Computed values

ScMgCa2Se4 (space group P2/m)
functional: r²SCAN
scandium 3d occupation number per atom: 1.8
occupied Sc 3d band center relative to the Fermi level: -3.33 eV
selenium 4p occupation number per atom: 5.2
occupied Se 4p band center relative to the Fermi level: -4.68 eV